Computed values

compound	case	theory	migration barrier in all three directions by its own sites alone [eV]
CuAu-type In0.5Ga0.5P	vacancy-mediated In self-diffusion, ion charge: 3, path: the easiest that leads in all three directions	r²SCAN on a learned potential's paths	3.55